Calculations on AgAu$_{2}$Zn$_{6}$ [No. 12] with r²SCAN yield a real part of the relative permittivity at 633 nm of -20 and a dielectric loss factor ε″ at 633 nm wavelength of 14. Calculations on FeCoNiPt [No. 47] with r²SCAN yield a N(E$_{F}$) of 0.50 per eV per atom. With r²SCAN, we obtain for Nb$_{2}$Ge [No. 139] a N(E$_{F}$) of 0.49 per eV per atom. Calculations on SrTcMnP$_{2}$ [No. 119] with r²SCAN yield a real part of the relative permittivity at 633 nm of 3.9 and a dielectric loss factor ε″ at 633 nm wavelength of 15. With r²SCAN+rVV10, we obtain for FrCdSbTe3 [P21/m] an electron occupation of the 4d subshell per cadmium atom of 10, a cadmium 4d band centre (filled states only, valence band top at zero) of -8.41 eV, an electron occupation of the 5s subshell per antimony atom of 1.9, an antimony 5s band centre (filled states only, valence band top at zero) of -8.31 eV, an electron occupation of the 5p subshell per antimony atom of 2.7 and an electron occupation of the 5s subshell per tellurium atom of 1.9. With r²SCAN+rVV10 with HSE06 band edges, we obtain for a bismuth-on-sulfur antisite defect (BiS) in BiCuS$_{2}$ [No. 62] (4c site (0.14, 0.25, 0.4), most favorable growth conditions for this defect) (remark: further charges may be stable) an E$_{f}$(q = -1, E$_{F}$ = E$_{VBM}$) of 2.24 eV. Calculations on a tantalum-on-phosphorus substitution (TaP) in MgP$_{2}$ [No. 33] with r²SCAN, against HSE06's band edges yield a donor ionization energy ΔE$_{D}$ from the conduction band edge of 1.79 eV, an acceptor ionization energy ΔE$_{A}$ from the valence band edge of 1.44 eV, a deepest defect level measured from the nearest band edge of 0.61 eV, a defect luminescence band maximum of 1.12 eV and a classical carrier capture barrier ΔE$_{b}$ of 1.04 eV. Calculations on AgNiNpO$_{6}$ [No. 163] with r²SCAN yield a mean atomic spin moment of silver including its induced spin density of 0.97 μ_B and a mean atomic spin moment of nickel including its induced spin density of 1.19 μ_B. With r²SCAN, we obtain for CuAu$_{6}$Sb [No. 123] a Cu 3d partial density of states at the Fermi level per eV per Cu atom of 0.10, an Au 5d partial density of states at the Fermi level per eV per Au atom of 0.098, a Sb 5s partial density of states at the Fermi level per eV per Sb atom of 0.040 and a Sb 5p partial density of states at the Fermi level per eV per Sb atom of 0.57. With r²SCAN, we obtain for Ni$_{3}$GeS$_{4}$ [No. 5] an elastic modulus c$_{44}$ of 41.5 GPa, an elastic modulus c$_{55}$ of 37.3 GPa, an elastic modulus c$_{66}$ of 54.7 GPa, an elastic modulus c$_{15}$ of -8.8 GPa, an elastic modulus c$_{25}$ of 1.1 GPa and an elastic modulus c$_{35}$ of 13.3 GPa. With r²SCAN+U, we obtain for Ba$_{2}$NiReO$_{6}$ [No. 225] a modulus of the Ni atomic spin moment with SO coupling of 1.74 μ_B, a modulus of the Re atomic spin moment with SO coupling of 0.46 μ_B and a total spin moment (SOC included) of 2.96 μB per formula unit. With PBEsol+DMFT, we obtain for Ir$_{2}$Ni [No. 71] a largest local d moment surviving at long times in the paramagnet of 0.108 μ_B, a maximum short-time (τ = 0) d-shell moment of 1.046 μ_B and a QP mass enhancement of 1.177. With r²SCAN+rVV10, we obtain for Cs$_{2}$CuBrCl$_{6}$ [No. 139] a shear modulus of elasticity of 8.4 GPa, a Young's modulus E of 21.9 GPa, a Poisson's ratio ν of 0.31, a ρ of 3.52 g/cm^3, a bulk modulus (K) of 18.7 GPa and a universal anisotropic index of 2.6. With r²SCAN, we obtain for Sc$_{3}$Mg$_{4}$Au$_{4}$ [No. 71] a CIELAB lightness L* of 83, a CIE a* of -3, a yellowness (b*) of 10 and a C* (CIELAB color) of 10. With r²SCAN, we obtain for Mg3Rh4Ge [P4/mmm] a principal component of the electric field gradient at the rhodium site of 1.31 ×10²¹ V/m², a η of the EFG at Rh of 0.68, a principal component of the electric field gradient at the germanium site of 0.82 ×10²¹ V/m², a η of the EFG at Ge of 0.00, a magnitude of e²qQ/h at the Ge site of 3.86 MHz and a max. NQR freq. (Ge) of 0.644 MHz. With r²SCAN+rVV10, we obtain for C$_{14}$H$_{12}$N$_{2}$O$_{5}$S [No. 4] a principal component of the electric field gradient at the sulfur site of 5.92 ×10²¹ V/m², a η of the EFG at S of 0.27, a magnitude of e²qQ/h at the S site of 9.94 MHz and a max. NQR freq. (S) of 5.03 MHz. Calculations on Zn$_{3}$HfPN$_{5}$ [No. 33] with r²SCAN+rVV10 yield an average volume per atom of 11.5 A^3/atom. Calculations on La$_{2}$AuZn [No. 51] with r²SCAN yield an electron occupation of the 5d subshell per lanthanum atom of 2.4, a mean energy of the filled lanthanum 5d states measured from the Fermi level of -1.96 eV, an electron occupation of the 4f subshell per lanthanum atom of 0.2, a mean energy of the filled lanthanum 4f states measured from the Fermi level of -1.52 eV, an electron occupation of the 5d subshell per gold atom of 9.5 and a mean energy of the filled gold 5d states measured from the Fermi level of -4.94 eV. With GGA-PBEsol, we obtain for Fe$_{8}$Co$_{2}$AlSn [No. 139] a D(E) averaged from about 0.4 eV below to about 0.4 eV above E$_{F}$ of 1.030 states/eV per atom, a degree of spin polarisation around E$_{F}$ of 3.04 %, a Hill-averaged shear modulus G$_{H}$ of 93.31 GPa, a VRH-averaged elastic modulus E of 237.0 GPa, a c$_{11}$ of 312.9 GPa and a c$_{12}$ of 55.30 GPa. With r²SCAN, we obtain for Hf6Zr2Fe [P-62m] a Hf 5d partial density of states at the Fermi level per eV per Hf atom of 1.01, a Zr 4d partial density of states at the Fermi level per eV per Zr atom of 1.07 and a Fe 3d partial density of states at the Fermi level per eV per Fe atom of 0.60. With HSE, we obtain for Ba$_{4}$Sr$_{2}$Sn$_{3}$Tc$_{3}$O$_{18}$ [No. 2] a calculated VBM–CBM gap of 2.92 eV. With r²SCAN, we obtain for BaSi2B2O8 [Pnma] an electronic contribution to the dielectric constant of 2.74, an ε$_{ion}$ of 4.35, an optical index n of 1.66, a birefringence of 0.011, a sub-gap reflectivity R of 0.061 and an electronic polarizability α$_{e}$ of 13.3 Å³ per formula unit. In experiments on it, the refractive index is 1.656 (at 589 nm, middle principal value). With GGA-PBEsol, we obtain for a niobium-on-aluminum substitution (NbAl) (next to 8 Al and 4 Ti) in TiAl$_{2}$ [No. 141] (1 out of 16) a D(E) averaged from about 0.4 eV below to about 0.4 eV above E$_{F}$ of 0.522 states/eV per atom. With r²SCAN+rVV10, we obtain for (Cl$_{2}$)(AsF$_{6}$) [No. 12] a m$_{e}$* along a of 6.7 mₑ and an effective electron mass in the b direction of 8.9 mₑ. Calculations on Ta3CoPd2Ge3 [Amm2] with TPSS yield a D(E) averaged from about 0.2 eV below to about 0.2 eV above E$_{F}$ of 0.727 states/eV per atom. Calculations on an aluminum-on-zinc substitution (AlZn) in La$_{2}$MgZnTe$_{5}$ [No. 36] (at the chemical potential limit most favorable to the defect) with r²SCAN+rVV10 with HSE06 band edges (remark: further charges may be stable) yield an E$_{f}$(q = +1, E$_{F}$ = E$_{VBM}$) of -0.84 eV and an E$_{f}$(q = 0, E$_{F}$ = E$_{VBM}$) of 0.49 eV. Calculations on Ba$_{2}$HfAs$_{3}$ [No. 63] with r²SCAN+rVV10 yield an avg. Bader vol. (Ba) of 28.8 Å^3, an avg. Bader vol. (Hf) of 15.7 Å^3 and an avg. Bader vol. (As) of 35.5 Å^3. With r²SCAN with spin–orbit coupling, we obtain for holes in BaLaGaO4 [P212121] a S at carrier concentration 1e+18 cm⁻³ and T = 900 K of 827 μV/K, a S at carrier concentration 1e+19 cm⁻³ and T = 900 K of 629 μV/K, a S at carrier concentration 1e+20 cm⁻³ and T = 900 K of 431 μV/K and a S at carrier concentration 1e+21 cm⁻³ and T = 900 K of 236 μV/K. With r²SCAN+rVV10, we obtain for a Ba$_{2}$Bi(001) slab [No. 139] (terminated by Ba over Bi) a scalar surface stress ½ Tr f (positive if tensile) of 0.7 N/m. Calculations on ZnNi$_{3}$O$_{7}$ [No. 148] (600 K) with r²SCAN+U yield an a-axis lattice thermal conductivity of a single 100 nm grain of 11 W/mK, a lattice contribution to the thermal conductivity along b within one grain of size 100 nm of 11 W/mK and a lattice thermal conductivity along the c axis within a single 100 nm grain of 2.1 W/mK. With r²SCAN, we obtain for KBeScF$_{6}$ [No. 11] a principal component of the electric field gradient at the potassium site of 0.64 ×10²¹ V/m², a η of the EFG at K of 0.37, a magnitude of e²qQ/h at the K site of 0.937 MHz, a max. NQR freq. (K) of 0.479 MHz, a principal component of the electric field gradient at the beryllium site of 0.139 ×10²¹ V/m² and a η of the EFG at Be of 0.76. Calculations on KAcSnS$_{3}$ [No. 11] with r²SCAN+rVV10 yield an enthalpy of formation of -1.56 eV atom⁻¹.